{"compound": "Cu2Ni2AgAuIn4", "space_group": "Cm", "method": "SCAN+rVV10", "remark": "doubtful: it includes the strain energy of another functional's geometry", "enthalpy of mixing ΔH_mix from the P3m1 end members CuNiAgIn2 and CuNiAuIn2 [meV per atom]": 1.185}
{"compound": "Ba2Pt6SnP", "space_group": "C2/m", "method": "r2SCAN", "elastic constant C46 [GPa]": -12.0}
{"compound": "Mg4B6O12S", "space_group": "I-43m", "method": "r2SCAN shifted to the HSE06 gap", "direct absorption onset at α = 10 μm⁻¹ [eV]": 8.01, "direct contribution to the absorption coefficient at 589 nm [per μm]": 0.00, "theoretical maximum power conversion efficiency of a 0.5 μm thick solar cell from direct absorption [%]": 0.0}
{"compound": "ZrNi4Ge2", "space_group": "P42/mnm", "system": "(211) surface, no spin", "method": "LDA", "surface energy σ [J/m^2]": 2.07}
{"compound": "amorphous Al34Ge31Si30Sr5 oxide", "method": "r2SCAN+rVV10", "remark": "a learned potential made the glass; this method failed its lab check; its conductivities tend to be low", "κ_AF at 100 K [W/m·K]": 0.402, "κ_AF at 150 K [W/m·K]": 0.548, "κ_AF at 200 K [W/m·K]": 0.647, "κ_AF at 250 K [W/m·K]": 0.717, "κ_AF at 400 K [W/m·K]": 0.837, "κ_AF at 500 K [W/m·K]": 0.878}
{"compound": "FeCr2S4", "space_group": "C2/m", "system": "-1.6% biaxial strain in the (001) plane", "method": "r2SCAN", "lowest optical phonon frequency at Γ (imaginary shown as negative) [cm-1]": 130.7}
{"compound": "TiMoS4", "space_group": "P-6m2", "system": "+1% biaxial strain in the (0001) plane", "method": "rev-vdW-DF2", "V/N [Å³ per atom]": 18.6}
{"compound": "Co5NiPt6", "space_group": "Immm", "method": "r2SCAN + spin-orbit coupling", "magnetization due to electron spin [T]": 1.00}